Ba₂VO(PO₄)₂ (C2/c)
functional: r²SCAN+U
remark: without LO-TO splitting
highest phonon wavenumber at q = 0 (without LO–TO splitting): 1111 cm^-1

Ti₄CN (001) (P2₁/c), terminated by 2 Ti over CN
functional: r²SCAN
average surface stress (fxx + fyy)/2 (positive in tension): 1.7 N/m

Sr₂NiIr₃Ge₄ (P4̄m2)
functional: r²SCAN
ρλ along the worst axis: 54.8 ×10⁻¹⁶ Ω m²
degree of transport spin polarisation: 8 %

PtSSe (R3̄m)
functional: rev-vdW-DF2
near-Fermi-level density of states (DOS, window half-width ≈ 0.2 eV): 0.112 states/eV per atom

ZrMo₂B₂ (I4/mmm)
functional: PBEsol
lowest zone-centre optic mode frequency (negative when imaginary): 157.9 cm^-1

GeSbTe₃ (R3̄)
functional: LDA
lowest zone-centre optic mode frequency (negative when imaginary): 38.80 cm^-1

Mo₂AlRh (Pmm2)
functional: PBEsol
lowest zone-centre optic mode frequency (negative when imaginary): -39.40 cm^-1

BiSeI (P6₃mc)
functional: HSE06+D3
ρ_calc: 6.506 g/cm^3
average nearest-neighbor distance: 2.973 Å
a-axis length: 4.213 Å
length of lattice vector c: 13.78 Å
I-site bond length averaged over the 3 nearest neighbours: 3.230 Å
experiment: BiSeI (Pnma): density 7.16 g/cm³ (298 K, X-ray)

ZnGa₂Al₂ (Ibam)
functional: r²SCAN
main component Vzz of the EFG tensor at Zn: 5.01 ×10²¹ V/m²
quadrupole asymmetry parameter for zinc: 0.74
abs(CQ) for Zn: 14.8 MHz
highest NQR transition frequency for Zn: 4.09 MHz
main component Vzz of the EFG tensor at Ga: -4.70 ×10²¹ V/m²
quadrupole asymmetry parameter for gallium: 0.07

HfZrCuAgSn₄ (Pmm2), 1/1 superlattice
functional: r²SCAN
ρ_calc: 9.193 g/cm^3
average nearest-neighbor distance: 2.859 Å
a-axis length: 4.153 Å
length of lattice vector b: 4.162 Å
length of lattice vector c: 9.572 Å
average distance d_avg from Cu to the 12 nearest atoms: 2.973 Å

Ra₃As₂S₈ (P3̄m1)
functional: r²SCAN+rVV10
basal-plane hole effective mass: 0.61 m0

Cu₂HgSiSe₄ (010) with a Mo (111) overlayer
functional: r²SCAN+rVV10 with HSE06 band edges
remark: this method failed a lab check: a barrier's change between two metals on one substrate
Ec − EF at the interface: 0.35 eV
EF − Ev at the interface: 0.69 eV

Y₂Fe₂Al (P4/mbm)
functional: r²SCAN
volume: 20 Å³ per atom

TlPbGaF6 (P312)
functional: r²SCAN+SOC
valence-band spin splitting: 0.00 meV
conduction-band spin splitting Δc: 65 meV
spin-splitting strength α in the conduction band: 0.37 eV Å

CoAlRuCu (I4/mmm)
functional: r²SCAN
near-Fermi-level density of states (DOS, window half-width ≈ 0.4 eV): 0.609 states/eV per atom
spin polarization around the Fermi energy: -20.73 %
maximum zone-centre phonon frequency ω_max of the modelled cell: 332.9 cm^-1
maximum local spin moment: 1.782 Bohr magnetons

Sc₄CoZn (C2/c)
functional: r²SCAN
magnetic moment: 0.0 μB per atom